DFT results

Within r2SCAN+rVV10, the (0001) facet of InSbS$_2$ (#166) (Sb termination above S and, on the other side, S termination above In) is found to have an average surface formation energy of 0.62 J/m^2 and an average of the principal surface stresses (mean of both faces, tension positive) of -0.2 N/m. Within r2SCAN meta-GGA, the (010) facet of orthorhombic CaVO$_3$ (#62) (O termination above V and, on the other side, CaO termination above O) is found to have an average surface formation energy of 1.26 J/m^2 and an average of the principal surface stresses (mean of both faces, tension positive) of 1.3 N/m. The (001) surface of Ni5O4(AsO4)2 (C2/m) (ending in 3 O over 3 Ni and, on the other side, ending in 3 O over As) was studied in r2SCAN meta-GGA, where its average surface formation energy equals 1.07 J/m^2 and its average of the principal surface stresses (mean of both faces, tension positive) equals 2.3 N/m. Within r2SCAN meta-GGA, the (11$\bar{2}$0) facet of Sc$_8$Se (#189) (half a plane of Sc termination above 2 Sc and, on the other side, half a plane of Sc termination above Sc$_2$Se) is found to have an average surface formation energy of 1.28 J/m^2 and an average of the principal surface stresses (mean of both faces, tension positive) of 0.9 N/m. Within r2SCAN meta-GGA, the (101) surface of TmFe2Si2 (I4/mmm) (ending in Tm over Fe and, on the other side, ending in Fe over Si) is found to have an average surface formation energy of 2.04 J/m^2 and an average of the principal surface stresses (mean of both faces, tension positive) of -0.2 N/m. Within r2SCAN meta-GGA, the (100) surface of Sc2RuIn (P4/mmm) (ending in 2 Sc over RuIn and, on the other side, ending in RuIn over 2 Sc) is found to have an average surface formation energy of 1.86 J/m^2 and an average of the principal surface stresses (mean of both faces, tension positive) of 0.9 N/m. The (100) surface of EuB6 (Pm-3m) (ending in Eu over B and, on the other side, ending in B over 4 B) was studied in r2SCAN meta-GGA, where its average surface formation energy equals 2.52 J/m^2 and its average of the principal surface stresses (mean of both faces, tension positive) equals -1.7 N/m. Within r2SCAN+U, the (10$\bar{1}$) facet of Sc$_7$V$_9$O$_{24}$ (#1) (O termination above VO and, on the other side, Sc termination above Sc$_2$O$_5$) is found to have an average surface formation energy of 1.45 J/m^2 and an average of the principal surface stresses (mean of both faces, tension positive) of 1.1 N/m. The (001) surface of Zr8C2N3 (C2/m) (ending in Zr over Zr and 2 N and, on the other side, ending in 2 Zr over C2N) was studied in r2SCAN meta-GGA, where its average surface formation energy equals 2.40 J/m^2 and its average of the principal surface stresses (mean of both faces, tension positive) equals 2.0 N/m. The (001) facet of LaFeRhGe$_2$ (#119) (Ge termination above FeRh and, on the other side, La termination above Ge) was studied in r2SCAN meta-GGA, where its average surface formation energy equals 1.29 J/m^2 and its average of the principal surface stresses (mean of both faces, tension positive) equals -0.3 N/m.